Simulation summary

With r²SCAN+rVV10 with HSE06 band edges, we obtain for As at the Se position (AsSe) in aluminum selenide [No. 9] (at (0.16, 0.08, 0.38) on Wyckoff site 4a, growth optimized to form this defect) a charge-state +1 formation energy (EF at the VB maximum) of 0.58 eV, a charge-state 0 formation energy (EF at the VB maximum) of 1.17 eV and a charge-state -1 formation energy (EF at the VB maximum) of 2.14 eV. Calculations on ZnBaCl₄ [No. 60] with hybrid DFT (HSE06) yield a computed band-gap energy of 6.25 eV. With r²SCAN+rVV10, we obtain for C₁₁H₁₁N₉O₃ [No. 2] a me* (DOS) of 5.7 m_e, an effective conduction band density of states (300 K) of 3.4e+20 cm^-3, an E_CB2 − E_CB1 of 0.13 eV, a hole effective mass mh* of 7.6 m_e, a valence band DOS mass of 6.8 m_e and a Nv at 300 K of 4.5e+20 cm^-3. Calculations on FeRuPt6 [C2/m] with DFT (r2SCAN) yield a mean atomic volume of 14.8 Å3/atom. Calculations on Ca2YPt3 [Cmmm] with DFT (r2SCAN) yield a CIE 1976 lightness of 85, a CIELAB a* of 1, a b* (CIELAB color) of 13 and a chroma C* of 13. With DFT (r2SCAN), we obtain for YCa₂SbO₆ [No. 148] (T = 300 K) a κL along a of 4.3 W/mK, a b-axis lattice thermal conductivity of 4.3 W/mK and a lattice thermal conductivity κl in the c direction of 3.6 W/mK. Calculations on C18H14F4I2N2S2 [P-1] with r²SCAN+rVV10 yield a modulus of the sulfur nuclear quadrupole coupling e²Qq/h of 27.5 MHz, a highest ν_NQR(S) of 14.9 MHz, a main component Vzz of the EFG tensor at I of 125 ×10²¹ V/m², a η of the EFG at I of 0.01, a modulus of the iodine nuclear quadrupole coupling e²Qq/h of 2083 MHz and a highest ν_NQR(I) of 625 MHz. With r²SCAN+rVV10, we obtain for C11H9CeN2O7 [P-1] a G-modulus of 11.7 GPa, a tensile modulus of 30.7 GPa, a Poisson's coefficient ν of 0.31, a density ρ of 2.22 g/cm^3, a bulk modulus of 24.3 GPa and an A^U of 3.5.